Calculated properties

BaNi2P2 (space group Fddd) was studied in DFT-r2SCAN, where its imaginary dielectric function ε2 (interband only) at 3 eV equals 7.0 and its imaginary dielectric function ε2 (interband only) at 5 eV equals 7.5. Within DFT-r2SCAN, TcAl2 (space group P6222) is found to have an incompressibility of 175 GPa. Within DFT-r2SCAN, GaAl3P2As2 (space group Pmm2) is found to have a lowest zone-centre optic mode frequency (negative when imaginary) of 89.43 1/cm, a direction-averaged lattice contribution to the thermal conductivity at room temperature of 41.42 W/mK and an average lattice thermal conductivity of the isotopically pure crystal at room temperature of 41.90 W/mK. Ba2Pd6ZnSn (space group C2/m) was studied in DFT-r2SCAN, where its σ_abs/V for a small spherical nanoparticle in water at λ = 400–700 nm equals 18 μm²/μm³ and its σ_abs/V for a small spherical nanoparticle in water at λ = 700–1350 nm equals 6.3 μm²/μm³. Within Boltzmann equation in r2SCAN, ordered Ge0.5Si0.5O2 (space group I-4) is found to have a proportion of κL due to wave-like phonon tunnelling at room temperature (Boltzmann equation, r2SCAN) of 2.00 %, a ratio of maximum to minimum directional lattice thermal conductivity at room temperature from the Boltzmann transport equation with the r2SCAN functional of 1.47, a smallest principal value of the lattice thermal conductivity tensor at room temperature from the Boltzmann transport equation with r²SCAN of 8.99 W/mK, an average frequency-normalised phonon linewidth at room temperature (Boltzmann transport, r2SCAN) of 1.70 % and a directionally averaged lattice contribution to the thermal conductivity at room temperature (DFT, r2SCAN) of 11.78 W/mK. Within DFT-r2SCAN, NbV2Mn3 (space group P4/mmm) is found to have an imaginary dielectric function ε2 (interband only) at 3 eV of 19 and an imaginary dielectric function ε2 (interband only) at 5 eV of 10. The (11-20) surface of Co3Cu4 (space group R3m) (film 6.2 angstroms in thickness) was studied in DFT-r2SCAN, where its average nearest-neighbor distance ⟨dNN⟩ equals 2.401 Å, its slab thickness d between the centres of the outermost atoms equals 4.932 Å and its shortest interatomic distance d_min equals 2.325 Å. Ti3Ru/Al2O3 was studied in DFT-r2SCAN (remark: a learned potential made the glass), where its vacuum work function of the separated metal slab equals 3.549 eV and its work of separation with slabs frozen at the interface geometry equals 3.795 J/m^2. Within DFT-r2SCAN, amorphous zirconium-tantalum-nickel (59 at.% Zr, 34 at.% Ta and 7 at.% Ni) (remark: a learned potential made the glass; not converged) is found to have a thermoelectric power at room temperature of 2.7 uV/K. Li3GeF7 (space group Cm) was studied in DFT-r2SCAN, where its electron effective mass me* along the b direction equals 0.83 mₑ, its effective mass of electrons at an angle of 2° to the normal of the ab plane equals 0.90 mₑ and its electron m* at 2° relative to the a axis equals 0.93 mₑ. Within DFT-r2SCAN, Sr3Au8Sn3 (space group Pnnm) is found to have a real part of the dielectric function at 633 nm of -6.6 and an imaginary permittivity ε″ at 633 nm of 20. Within DFT-r2SCAN, LiAg (space group I41/amd) is found to have a plasma energy of 6.75 eV, a root-mean-square Fermi velocity of 9.56 ×10⁵ m/s, a ρλ of 10.9 ×10⁻¹⁶ Ω m², a smallest principal plasma frequency of 6.55 eV, an ωp,max of 6.85 eV and a figure of merit ρλ along the optimal transport axis of 10.8 ×10⁻¹⁶ Ω m².